Q: What does PET-OMAD-S (machine-learned potential) give for Ag2GaBS4 (C2)?
A: The cell volume is 292.1 Å³ and the number of formula units Z is 2.

Q: What does PET-OMAD-S (machine-learned potential) give for TaTi2AlB8 (P6/mmm)?
A: The cell volume (12 atoms) is 102.5 Å³.